When CoSc2 in #140 is calculated with r²SCAN+rVV10, the cohesive energy is 4.60 eV atom⁻¹.
Measurements on Tl2O (R-3m) find a cohesive energy of 2.69 eV per atom (heats of formation). We ran r2SCAN meta-GGA on Tl2O in R-3m and found that its cohesive energy is 2.99 eV atom⁻¹.
In experiments on In2O3 (Ia-3), the cohesive energy is 4.46 eV per atom (heats of formation). When bixbyite In2O3 in Ia-3 is calculated with r2SCAN meta-GGA, the cohesive energy is 4.50 eV atom⁻¹.